Task: estimate the DFT (r2SCAN) result for Pt₂Bi₃Sb (space group P2₁).
Answer: magnetic moment 0.00 μB per formula unit

Task: estimate the r2SCAN+U+rVV10 result for Rb₂MnInBr₆ (space group Fm3̄m).
Answer: magnetic moment 0.00 μB per formula unit